Calculated properties

Calculations on HfZrRh2Sb2 (R3m) with r2SCAN yield an average phonon frequency of the Hf atoms of 128 cm^-1, an average phonon frequency of the Zr atoms of 182 cm^-1, an average phonon frequency of the Rh atoms of 169 cm^-1 and an average phonon frequency of the Sb atoms of 153 cm^-1. Calculations on Ba3SnO (Imma) with r2SCAN+rVV10 yield an electronic DOS at the Fermi energy of 0.022 per eV per atom. Calculations on Ru2AgZn9 (P4/mmm) with r2SCAN yield an interband ε2 at 3 eV of 15 and an interband ε2 at 5 eV of 6.9. With r2SCAN+U, we obtain for SrLaMnO4 (I4mm) a Bader partial charge averaged over Sr sites of 1.59 e, a Bader partial charge averaged over La sites of 2.10 e, a Bader partial charge averaged over Mn sites of 1.78 e and a Bader partial charge averaged over O sites of -1.37 e. Calculations on Li3Mg2WO6 (C2/m) with r2SCAN+U yield a minimum W–O interatomic distance of 1.92 Å, a minimum Mg–O interatomic distance of 2.07 Å and a minimum Li–O interatomic distance of 2.10 Å. With r2SCAN, we obtain for Rb3VO(CO3)(O2)2 (Cm) an rms displacement of C along the a axis at 298 K of 0.121 Å, a C rms displacement from equilibrium along b, ⟨u_b²⟩^(1/2), at 298 K of 0.127 Å, an rms displacement of C along c at 298 K of 0.125 Å, an rms displacement of O along the a axis at 298 K of 0.148 Å, an O rms displacement from equilibrium along b, ⟨u_b²⟩^(1/2), at 298 K of 0.154 Å and an rms displacement of O along c at 298 K of 0.144 Å. With r2SCAN, we obtain for CsCaScF6 (Imma) a hole mass along the b-axis of 5.8 m0. With r2SCAN+U, we obtain for RbGaUBr6 (P-31c) a minimum U–Br interatomic distance of 2.80 Å, a minimum Ga–Br interatomic distance of 3.09 Å and a minimum Rb–Br interatomic distance of 3.46 Å. Calculations on CuAs3O8 (C2/m) with r2SCAN yield an electron effective mass along b of 0.54 m0, a conduction-band effective mass 13° off the bc-plane normal of 0.80 m0 and an electron effective mass at 13° from the c axis of 1.1 m0. With r2SCAN, we obtain for L1₁-ordered PtCu (at 3 GPa) a lattice parameter a of 2.705 Å, a lattice parameter c of 12.72 Å, a calculated density of 15.99 g/cm^3, an average nearest-neighbor distance of 2.633 Å, a shortest Pt nearest-neighbour distance of 2.633 Å and a distance from Pt to its farthest first-shell neighbor of 2.705 Å. In the lab, PtCu (hongshiite, R-3m) at ambient pressure shows a density of 15.63 g/cm³. In the lab, PtCu (L1_1 (rhombohedral, ordered), R-3m) at ambient pressure shows a = 2.7, c = 12.9 Å. With r2SCAN+D3(BJ), we obtain for C6H8N2Se2 (P2_1/c) a mean first-shell distance ⟨R⟩ for the Se site of 2.381 Å. With r2SCAN+rVV10, we obtain for RbLi2VS4 (Ama2) a 4p-projected electron count per Rb site in the occupied bands of 6.0, a mean energy of the filled rubidium 4p states measured from the valence band edge of -10.09 eV, a 3d-projected electron count per V site in the occupied bands of 3.8, a mean energy of the filled vanadium 3d states measured from the valence band edge of -2.42 eV, a 3p-projected electron count per S site in the occupied bands of 4.8 and a mean energy of the filled sulfur 3p states measured from the valence band edge of -1.90 eV. Calculations on gold on the zinc site (AuZn) (site 4 of 5) in Sr2PtZn7 (C222) (substituted fraction x = 1/21) with r2SCAN yield a density of states N(E) averaged over approximately EF ± 0.4 eV of 0.436 states/eV per atom. With r2SCAN, we obtain for Be2SSe (P-4m2) (-1.6% strain applied along the [110] axis) a mean strain normal to the load axis of 0.469 %. Calculations on the cubic K2SiF6 (111)/cubic Si (110) heterojunction, coincidence cell 2 with r2SCAN+rVV10 with HSE06 band edges yield a valence band offset of K2SiF6 with respect to Si of -4.45 eV and a conduction band offset of K2SiF6 with respect to Si of 4.64 eV. With DD-RSH-CAM, we obtain for a vacant hydrogen site (VH) in Rb4Mg3H10 (Cmce) (at (0, 0.24, 0.36), Wyckoff 8f) a (+/0) thermodynamic transition level above the valence band edge of 3.75 eV, a donor ionization energy (+/0) of 2.31 eV, an acceptor ionization energy (0/-) of 4.90 eV and a (0/-) thermodynamic transition level below the conduction band edge of 1.16 eV. Calculations on silicon on the arsenic site (SiAs) (4-fold site) in LaCoNiAs2 (Cmme) (substituted fraction x = 1/12) with r2SCAN yield a density of states N(E) averaged over approximately EF ± 0.4 eV of 0.600 states/eV per atom. With r2SCAN, we obtain for IrGa2 (Cmcm) a net magnetic moment μ of 0.0 μB/atom. With r2SCAN+rVV10, we obtain for a film of hexagonal InN (11-20) on cation-ordered rock-salt Li3NbO4 (100) an interface separation energy of 0.86 J/m^2, a d_min (film–substrate) of 2.05 Å and an interfacial dipole energy of 0.58 eV. With r2SCAN with HSE06 band edges, we obtain for the magnesium self-interstitial (Mg_i) in dolomite CaMg(CO3)2 (R-3) (in the growth environment that most promotes this defect) (remark: further charges may be stable) a defect formation energy with EF halfway between the VBM and CBM of 4.77 eV. Calculations on the La3HgO2 (0 1 1) surface (Immm) with r2SCAN yield an E_surf of 0.8 J/m^2. With r2SCAN+rVV10, we obtain for a film of cubic Ca (100) on orthorhombic AgCuS (010), coincidence cell 3 a d_min (film–substrate) of 2.73 Å and an interfacial dipole energy of -1.77 eV. With r2SCAN+rVV10, we obtain for C11H16ClNO2 (P-1) an average QTAIM atomic volume of C of 9.0 Å^3, an average QTAIM atomic volume of H of 5.8 Å^3, an average QTAIM atomic volume of O of 16.6 Å^3, an average QTAIM atomic volume of N of 10.8 Å^3 and an average QTAIM atomic volume of Cl of 34.2 Å^3. With r2SCAN, we obtain for BaGe2NbN5 (P6_3mc) a volume per atom of 14 Å^3/atom.